Calculations on K2SiN2 [Ibam] with r²SCAN yield a magnetic moment of 0.00 Bohr magnetons per atom. With r2SCAN+D3(BJ), we obtain for ZrMo2S8 [P-3m1] an E_form of -0.68 eV atom⁻¹. Calculations on In3CrZr3S8 [P2_1/m] with r²SCAN yield a mean net atomic charge of In from Bader analysis of 0.64 e, a mean net atomic charge of Cr from Bader analysis of 1.40 e, a mean net atomic charge of Zr from Bader analysis of 2.06 e and a mean net atomic charge of S from Bader analysis of -1.18 e. Calculations on Ag3AlTe4 [I-42m] with HSE yield a theoretical E_gap of 0.00 eV. With r²SCAN, we obtain for TiRuIrIn [F-43m] a position of the reflectivity dip of 530 nm and a reflectance at the dip minimum of 50 %. With r²SCAN, we obtain for BaSr2IrO6 [P21/c] an electron effective mass along b of 3.0 m_0, an effective mass of electrons at an angle of 7° to the crystallographic c axis of 5.6 m_0 and an effective mass of conduction electrons along a direction inclined 7° to the reciprocal lattice vector a* of 17 m_0. With r2SCAN shifted to the HSE06 gap, we obtain for imiterite (Ag2HgS2) [P21/c] a refractive index n (λ → ∞) of 2.89, an ε∞ of 8.37, a 589 nm refractive index of 3.24, an optical anisotropy Δn in the long-wavelength limit of 0.253, a Δn(589 nm) of 0.351 and a direct optical absorption onset E_onset at 1 μm⁻¹ of 1.70 eV. With G0W0+BSE, we obtain for BaPtO3 [P6_322] an EX (lowest bright state) of 3.464 eV. Calculations on Pbam PbZrO3 (001)/Fm-3m SnF3 (100) with r2SCAN+rVV10 yield a work of separation (WoS) of 0.967 J/m2, a closest atomic contact across the interface of 2.05 Å and an interface dipole of -2.30 eV. With r²SCAN, we obtain for YMg5Rh2 [Immm] a hyperbolic bandwidth of 0.00 eV and a mean ε2 over 800–2500 nm (interband only, no Drude term) of 46. Calculations on the N(O)-V(Zn) complex in InGaZnO4 [P2/m] (alloy in an ordered configuration) with HSE (remark: the host may rearrange around N_O–v_Zn(0); N_O–v_Zn can rearrange into a lower defect) yield a metastable acceptor level (-1/0) above Ev of 2.96 eV and a metastable acceptor level (-1/0) below Ec of 0.02 eV. Calculations on CuInP2Se6 [P-31c] with r2SCAN+rVV10 yield a conduction-band effective mass of 0.20 m_0. Calculations on SrGaSn [P6_3/mmc] with PBEsol + SOC yield an electrical resistivity along the a axis at 300 K of 55 μΩ-cm and a c-axis resistivity at 300 K of 57 μΩ-cm. With HSE, we obtain for YNiPtB2C [Cmmm] (2 + 2 superlattice) an average volume per atom of 11.7 Å³ per atom. Calculations on Sr2Ag4Ga3Ge [P-4m2] with r²SCAN yield a Sr 4d PDOS at EF (states/eV/Sr atom) of 0.45, an Ag 4d PDOS at EF (states/eV/Ag atom) of 0.072, a Ga 4s PDOS at EF (states/eV/Ga atom) of 0.062, a Ga 4p PDOS at EF (states/eV/Ga atom) of 0.63, a Ge 4s PDOS at EF (states/eV/Ge atom) of 0.053 and a Ge 4p PDOS at EF (states/eV/Ge atom) of 0.42. With r²SCAN, we obtain for PbZrS3 [Pnma] a B/G of 1.64, a longitudinal sound velocity of 3.29 km s⁻¹, a shear sound velocity of 1.91 km s⁻¹, an average speed of sound of 2.12 km s⁻¹, a θ_Debye of 216 K and a κph,min of 0.47 W m⁻¹ K⁻¹. With GGA-PBEsol, we obtain for CdHg4Se4Te [Imm2] an E_form of -0.25 eV atom⁻¹. With HSE, we obtain for La4W3N10 [I4/mmm] a theoretical E_gap of 0.00 eV. With r²SCAN, we obtain for Sr3MgGeN4 [Pnna] a direction-averaged coefficient of linear thermal expansion (CLTE) at 300 K of 10.4 10⁻⁶/K, an average linear thermal expansion coefficient between 300 and 1000 K of 11.7 10⁻⁶/K, an αL (full QHA, 300 K) of 10.8 10⁻⁶/K, an average Gruneisen parameter at 300 K of 1.17, a rate of pressure rise with temperature at constant volume at 300 K of 2.4 MPa/K and a relative volume increase due to zero-point motion of 0.72 % of volume. With GGA-PBEsol, we obtain for In2CO [R-3m] an average volume per atom of 14.7 Å³ per atom. With r2SCAN+rVV10, we obtain for CuMg2GeSe4 [I-42m] an E_form of -0.75 eV atom⁻¹. Calculations on K4NaCl5 [R-3m] with r2SCAN+rVV10 yield an energy spacing of the two uppermost valence bands of 0.02 eV. With HSE, we obtain for Al substituting for In in Hf2Nb2In [I4/mmm] (1 in 5) a mean density of states in a window of roughly ±0.4 eV centred on EF of 0.723 states/eV per atom. Calculations on La2FeSi [R3m] with r2SCAN+rVV10 yield a mean La Bader volume of 35.1 Å3, a mean Fe Bader volume of 19.9 Å3 and a mean Si Bader volume of 22.8 Å3. Calculations on C15H10ClFO [P-1] with r2SCAN+rVV10 yield a mean C Bader volume of 10.3 Å3, a mean H Bader volume of 6.0 Å3, a mean O Bader volume of 17.7 Å3, a mean Cl Bader volume of 30.5 Å3 and a mean F Bader volume of 16.5 Å3. Calculations on CmZnAl3 [I4mm] with r²SCAN yield a ρλ figure of merit along the worst transport axis of 22.5 ×10⁻¹⁶ Ω m². With r²SCAN, we obtain for the (121) surface of Hf3Cu4Si4 [Immm] (ending in Cu over Si) a surface formation energy of 1.51 J/m2. Calculations on In5SnSb3Te [P1] with r2SCAN+rVV10 yield a calculated density of 5.60 g/cc, an E_hull (compound itself excluded from the hull) of 10 meV atom⁻¹ and an atomisation energy per atom of 2.96 eV atom⁻¹. Calculations on the Sc(Zr)-Ta(Zr) complex in monoclinic ZrO2 [P2_1/c] with r²SCAN yield an acceptor level (-1/0) above Ev of 4.06 eV. With r2SCAN+rVV10, we obtain for R3m NiS (02-21)/P2_13 RuSi (110) a closest atomic contact across the interface of 2.28 Å and an interface dipole of 0.16 eV. With r2SCAN+rVV10, we obtain for Pb2InNpCl8 [P2/m] a magnetic moment of 0.33 Bohr magnetons per atom. With r²SCAN, we obtain for a-Al0.5Si0.25Y0.25O1.625 (remark: a learned potential made the glass) an E_form of -3.254 eV atom⁻¹.